Cu2HgSSe3Sn (space group Cm) was studied in r2SCAN, where its rms displacement at 298 K (Cu, a) equals 0.145 Å, its rms displacement at 298 K (Cu, b) equals 0.135 Å, its rms displacement at 298 K (Cu, c) equals 0.148 Å, its rms displacement at 298 K (Hg, a) equals 0.164 Å, its rms displacement at 298 K (Hg, b) equals 0.151 Å and its rms displacement at 298 K (Hg, c) equals 0.154 Å.
CaB6O10 (space group P21/c) was studied in r2SCAN, where its rms displacement at 298 K (O, a) equals 0.103 Å, its rms displacement at 298 K (O, b) equals 0.099 Å and its rms displacement at 298 K (O, c) equals 0.092 Å.
Au4S3Tl2 (space group Pmmn) was studied in r2SCAN, where its rms displacement at 298 K (Tl, a) equals 0.182 Å, its rms displacement at 298 K (Tl, b) equals 0.196 Å, its rms displacement at 298 K (Tl, c) equals 0.226 Å, its rms displacement at 298 K (Au, a) equals 0.145 Å, its rms displacement at 298 K (Au, b) equals 0.141 Å and its rms displacement at 298 K (Au, c) equals 0.136 Å.
Within r2SCAN, CaF6Pd (space group P-31c) is found to have a rms displacement at 298 K (Ca, c) of 0.107 Å, a rms displacement at 298 K (Ca, perpendicular to c) of 0.123 Å, a rms displacement at 298 K (Pd, c) of 0.089 Å, a rms displacement at 298 K (Pd, perpendicular to c) of 0.105 Å, a rms displacement at 298 K (F, c) of 0.142 Å and a rms displacement at 298 K (F, perpendicular to c) of 0.145 Å.
morinite (NaCa2Al2(PO4)2(OH)F4·2H2O) was studied in r2SCAN, where its rms displacement at 298 K (Na, a) equals 0.108 Å, its rms displacement at 298 K (Na, b) equals 0.087 Å, its rms displacement at 298 K (Na, c) equals 0.141 Å, its rms displacement at 298 K (Ca, a) equals 0.085 Å, its rms displacement at 298 K (Ca, b) equals 0.086 Å and its rms displacement at 298 K (Ca, c) equals 0.080 Å.